Calculated properties

CeO₂SY in P3m1 was studied in DFT (r2SCAN), where its number of 2p electrons per oxygen atom in filled states equals 4.8, its O 2p-band center vs. VBM (occupied states) equals -4.93 eV, its number of 3p electrons per sulfur atom in filled states equals 4.8 and its S 3p-band center vs. VBM (occupied states) equals -3.89 eV.

Fe5AlSi4 in P4/mmm was studied in DFT (r2SCAN), where its elastic constant C11 equals 491 GPa, its elastic constant C12 equals 144 GPa, its elastic constant C13 equals 143 GPa, its elastic constant C33 equals 478 GPa, its elastic constant C44 equals 146 GPa and its elastic constant C66 equals 152 GPa.

Within G0W0+BSE, MoO₈WZr in Cm (at 6 GPa) is found to have an electron–hole binding energy of the lowest direct excitonic state of 0.950 eV, an E_X (lowest bright state) of 4.047 eV and a refractive index at 589 nm including excitonic effects of 2.331.

GaNi₂SiSr in P4/nmm was studied in DFT-PBEsol, where its heat of formation equals -0.51 eV/atom.

Sr6IrO in P-31m was studied in hybrid DFT (HSE06) (remark: without LO-TO splitting), where its maximum zone-center phonon frequency (no LO-TO splitting) equals 211 cm^-1.

Within r2SCAN+SOC, GePtRu₃Si₃ in P4mm (remark: doubtful: it includes the strain energy of another functional's geometry) is found to have a heat of formation of -0.37 eV/atom.

Within DFT (r2SCAN), Mo₈Ta₃ in C2/m is found to have an elastic constant C44 of 125 GPa, an elastic constant C55 of 135 GPa, an elastic constant C66 of 121 GPa, an elastic constant C15 of 19.5 GPa, an elastic constant C25 of -29.4 GPa and an elastic constant C35 of 12.7 GPa.

Ba₃O₆OsSb₂ in P-3m1 was studied in DFT-PBEsol, where its cell volume per atom equals 16.7 Å³ per atom.

AsCeMnO in P4/nmm (at 600 K) was studied in DFT (r2SCAN), where its lattice component of thermal conductivity (κ_l) equals 3.9 W/m-K, its lattice contribution to thermal conductivity in the isotopically pure limit equals 3.9 W/m-K, its lattice thermal conductivity κ_L for 100 nm grains equals 2.9 W/m-K, its thermal diffusivity α (lattice only) equals 1.8 mm²/s, its C_V equals 2.18 MJ/(m³ K) and its C_v-weighted anharmonic phonon linewidth as % of frequency equals 3.4.

Within DFT (r2SCAN), CaS₈Si₂Y₂ in Cc (at 300 K) is found to have a cutoff frequency for 50% of the phonon heat transport of 40 cm^-1 and a cutoff frequency for 90% of the phonon heat transport of 137 cm^-1.

BaLaPd₁₀ in Pmmm was studied in DFT (r2SCAN), where its absolute value of eQV_zz/h at the lanthanum nucleus equals 50.7 MHz and its La NQR frequency ν_NQR (highest line) equals 10.9 MHz.

Within PET-OMAD-S (machine-learned potential), Hf3TiRh4As4 in P-43m is found to have an isotropic aggregate V_S of 2.409 km/s and a Θ_D (elastic) of 308.8 K.

AuBa₅In₄ in P4/mmm was studied in DFT (r2SCAN), where its interband imaginary permittivity ε″ at 0.5 eV equals 52, its interband imaginary permittivity ε″ at 0.75 eV equals 37, its interband imaginary permittivity ε″ at 1 eV equals 24, its interband imaginary permittivity ε″ at 1.25 eV equals 17, its interband imaginary permittivity ε″ at 1.5 eV equals 17 and its interband imaginary permittivity ε″ at 2 eV equals 13.

Within DFT (r2SCAN), BHfRh₂Ru in P4/mmm is found to have an absorption cross section per unit volume of a small sphere in water from 400 to 700 nm of 7.2 μm²/μm³ and an absorption cross section per unit volume of a small sphere in water from 700 to 1350 nm of 3.8 μm²/μm³.

ordered AlAs₀.₅P₀.₅ in P-4m2 was studied in ensemble Monte Carlo (on r2SCAN's valleys corrected by HSE06), where its electron drift velocity reduction from E_peak to 2E_peak equals 13 %, its peak electron drift velocity equals 1.69 10⁷ cm/s, its electric field to reach 90% of the maximum electron drift velocity equals 39 kV/cm, its longitudinal electron mobility (∥ E, Monte Carlo) equals 1100 cm² V⁻¹ s⁻¹, its average energy per electron in an electric field of 100 kV/cm equals 0.334 eV and its average electron velocity over the first 50 nm at 100 kV/cm equals 2.13 10⁷ cm/s.

Within DFT (r2SCAN), Ir₂Zn₅ in C2/c is found to have an elastic constant C44 of 52.3 GPa, an elastic constant C55 of 55.5 GPa, an elastic constant C66 of 50.0 GPa, an elastic constant C15 of 17.2 GPa, an elastic constant C25 of -19.3 GPa and an elastic constant C35 of 11.7 GPa.

Within hybrid DFT (HSE06), Au₃IK₄ in R-3m is found to have a computed band gap of 1.19 eV.

Within r2SCAN+D4, SbSe₃Te in P2₁/m is found to have a DOS within ~0.2 eV of E_F of 0.401 states/eV per atom.

Ag₅AlPd₃ in Imm2 was studied in DFT-PBEsol, where its heat of formation equals -0.21 eV/atom.

BeS₂Zn in R3m was studied in DFT (r2SCAN), where its bulk modulus K equals 86 GPa.

Within r2SCAN+rVV10, β-Ag₂HgI₄ is found to have a number of 4d electrons per silver atom in filled states of 9.9, an Ag 4d-band center vs. VBM (occupied states) of -2.90 eV, a number of 5d electrons per mercury atom in filled states of 10, a Hg 5d-band center vs. VBM (occupied states) of -6.59 eV, a number of 5p electrons per iodine atom in filled states of 5.4 and an I 5p-band center vs. VBM (occupied states) of -2.19 eV.

B₄Ga₃Pt₉ in P-62c was studied in DFT (r2SCAN), where its ⟨V_Bader⟩(Pt) equals 17.4 Å3, its ⟨V_Bader⟩(Ga) equals 11.3 Å3 and its ⟨V_Bader⟩(B) equals 6.4 Å3.

Within DFT (r2SCAN), Ba₃Ge₄Ir₄ in I-43m is found to have a R(450 nm) of 41 %, a R(550 nm) of 44 %, a R(633 nm) of 43 % and a R(650 nm) of 43 %.

Ca2InGaS5 in Cmc21 was studied in r2SCAN shifted to the HSE06 gap, where its refractive index along the a axis at 589 nm equals 2.53, its n_b(589 nm) equals 2.48 and its refractive index n in the crystallographic c direction at λ = 589 nm equals 2.55.

O substituting for Te (O_Te) in wurtzite TeZn (in the growth that favours it most) was studied in r2SCAN+rVV10 with HSE06 band edges, where its ΔH_f (E_F = E_VBM + E_g/2) equals 1.75 eV.

Within r2SCAN+U, AmNpO₃ in Pnma is found to have a VBM offset between the two spin channels of 3.57 eV and a spin splitting between the conduction band edges of 1.06 eV.

Bi₄Ca₁₂N₃P in Im-3m was studied in r2SCAN+rVV10, where its number of 6s electrons per bismuth atom in filled states equals 1.8, its Bi 6s-band center vs. VBM (occupied states) equals -10.50 eV, its number of 6p electrons per bismuth atom in filled states equals 4.9, its Bi 6p-band center vs. VBM (occupied states) equals -2.01 eV, its number of 3p electrons per phosphorus atom in filled states equals 5.0 and its P 3p-band center vs. VBM (occupied states) equals -1.69 eV.

Within r2SCAN+SOC, electrons in Sr3AlAs3 in Cmce is found to have a peak relaxation-time-normalized power factor at room temperature with S at least 100 μV K⁻¹ in absolute value of 3.0 ×10¹⁰ W/(m K² s) and a peak relaxation-time-normalized power factor at 600 K with S at least 100 μV K⁻¹ in absolute value of 11 ×10¹⁰ W/(m K² s).

Within r2SCAN+rVV10, La₃NZn in Pm-3m is found to have a V_zz at the La nucleus of -30.9 ×10²¹ V/m², a η_Q(La) of 0.00, an absolute value of eQV_zz/h at the lanthanum nucleus of 154 MHz, a La NQR frequency ν_NQR (highest line) of 32.9 MHz, a V_zz at the Zn nucleus of 0.00 ×10²¹ V/m² and a V_zz at the N nucleus of 0.00 ×10²¹ V/m².

Within r2SCAN+rVV10, AgTe in C2/m is found to have an unscreened plasma energy of the conduction electrons of 3.98 eV, a smallest eigenvalue of the unscreened plasma frequency tensor of 3.30 eV, a lowest plasmon excitation energy of 11.89 eV, a solar energy absorption of an opaque layer of 58 %, a T_vis of a 10 nm film of 44 % and a width of the photon-energy range with hyperbolic dispersion of 0.00 eV.

Within r2SCAN with HSE06 band edges, Al substituting for Ti (Al_Ti) in sillenite Bi₁₂O₂₀Ti is found to have a (0/-) acceptor level above the valence band of 0.51 eV and a (0/-) acceptor level below the conduction band of 3.02 eV.

Within DFT-PBEsol, AlGa₂Li₃O₆ in C2/m is found to have a cell volume per atom of 8.6 Å³ per atom.